DFT results

Calculations on valence-band holes in CaO with HSE06+SOC yield a Seebeck coefficient at 600 K and a carrier concentration of 1e+18 cm⁻³ of 744 μV/K, a Seebeck coefficient at 600 K and a carrier concentration of 1e+19 cm⁻³ of 546 μV/K, a Seebeck coefficient at 600 K and a carrier concentration of 1e+20 cm⁻³ of 351 μV/K and a Seebeck coefficient at 600 K and a carrier concentration of 1e+21 cm⁻³ of 171 μV/K.